First-principles data

[DFT-PBEsol] SrMg2PbTe4 (P2/m, #10): mean distance from the Mg site to its 6 nearest neighbours = 2.991 Å
[DFT-HSE06] 4H-silicon carbide (P63mc, #186), Si_C-C_i complex (remark: Si_C–C_i(+2) has rearranged away from the named sites): binding energy (positive if they attract) (Fermi level at mid-gap) = 2.66 eV